PET-OMAD-S (machine-learned potential) gives NbV$_2$W$_3$Mo$_6$ intermetallic in No. 65 a unit cell volume (Z = 2) of 365.2 Å³.

DFT (PBEsol) predicts that the scandium yttrium nitride Sc$_2$YN$_3$ in No. 164 has a volume of the conventional unit cell of 73.04 Å³ and a number of formula units Z of 1.

PW91 gives TiNiZn$_2$ intermetallic in No. 225 a conventional cell volume of 216.4 Å³ and a number of atoms in the cell of 16.

DFT (r2SCAN) predicts that W4MoReO16F2 in C2/m has a volume of the unit cell (Z = 2) of 661.4 Å³ and a volume per atom of 13.78 Å³.

DFT (PBEsol) predicts that the lead tin telluride Pb$_3$SnTe$_4$ in No. 65 has a cell volume V of 526.1 Å³ and a number of atoms in the cell of 16.

DFT (r2SCAN) predicts that the titanium silicide Ti$_2$Si$_5$ in No. 51 has a volume of the unit cell of 631.7 Å³ and a number of formula units Z of 6.

DFT (r2SCAN) gives the manganese titanium nitride MnTi$_4$N$_5$ in No. 166 a unit cell volume (hexagonal axes, Z = 3) of 290.1 Å³.

DFT (r2SCAN) predicts that the potassium niobium sulfide K$_2$Nb$_3$S$_6$ in No. 193 has a volume of the unit cell of 475.6 Å³ and a number of formula units Z of 2.

DFT (r2SCAN) gives Cr$_2$Cu$_5$Ga$_3$ intermetallic in No. 11 a unit cell volume of 521.2 Å³, a number of formula units Z of 4 and a volume per atom of 13.03 Å³.

PET-OMAD-S (machine-learned potential) gives WC-type NbN a conventional cell volume (2 atoms) of 21.34 Å³.

r2SCAN+U predicts that Sc2V3O6 in Pnma has a cell volume V of 488.0 Å³ and a number of atoms in the cell of 44.

MACE-MPA-0 (machine-learned potential) gives Au$_4$Ga$_3$Bi$_3$ intermetallic in No. 156 a cell volume V (10 atoms) of 241.7 Å³ and a volume per atom of 24.17 Å³.

SevenNet-0+D3(BJ) (machine-learned potential) predicts that the lead oxide PbO in No. 129 (remark: doubtful: it relaxed to a cell whose proportions differ from the given one's by over 8%) has a unit-cell volume of 79.78 Å³ and a number of formula units Z of 2.

DFT (PBEsol) predicts that the magnesium copper oxide Mg$_3$Cu$_2$O$_5$ in No. 139 has a cell volume V of 185.3 Å³ and a number of atoms in the cell of 20.

DFT (r2SCAN) predicts that Mg$_2$Ni$_4$Cr$_3$Mo$_3$O$_{24}$ in No. 38 has a conventional cell volume of 871.2 Å³ and a number of formula units Z of 2.

DFT (r2SCAN) predicts that SrAuNi4 in P-6m2 has a unit cell volume (6 atoms) of 94.30 Å³.